HSE predicts that BaSiO3 (P212121) (-2.4% biaxial strain in the (001) plane) has a computed bandgap of 6.48 eV.
r²SCAN predicts that Cu₃GaIn₂Se₆ (C2) has an incompressibility of 64 GPa.